At the r²SCAN+rVV10 level, trigonal TlSrAcBr$_{6}$ (P$\bar{3}$1c) shows a closest Ac–Br contact distance of 3.04 Å, a closest Sr–Br contact distance of 3.04 Å and a closest Tl–Br contact distance of 3.30 Å.
At the r²SCAN+rVV10 level, orthorhombic Ba$_{2}$SrIr (Immm) shows a closest Ba–Ir contact distance of 3.01 Å and a closest Sr–Ir contact distance of 3.01 Å.
According to r²SCAN, monoclinic Mn$_{2}$Pd$_{2}$PtCu$_{2}$ (C2/m) has a shortest Cu–Cu bond length of 2.54 Å, a closest Pd–Cu contact distance of 2.60 Å, a closest Mn–Cu contact distance of 2.64 Å and a closest Mn–Pt contact distance of 2.68 Å.
According to r²SCAN+rVV10, BaAgPuS3 (Cmcm) has a closest Ag–S contact distance of 2.50 Å, a closest Pu–S contact distance of 2.82 Å and a closest Ba–S contact distance of 3.11 Å.